Computed values

When ZnCrF$_{6}$ in R$\bar{3}$ is calculated with r2SCAN+U, the frequency of the highest optical mode at q = 0 neglecting LO–TO splitting is 643 1/cm, the IR intensity ratio I$_{max}$/ΣI is 50 %, the I$_{IR}$ of the most intense line is 1626 km/mol per formula unit, the total integrated infrared absorption intensity per unit volume is 34.21 km/mol per Å³ and the frequency ω of the phonon with the highest infrared intensity is 576 1/cm.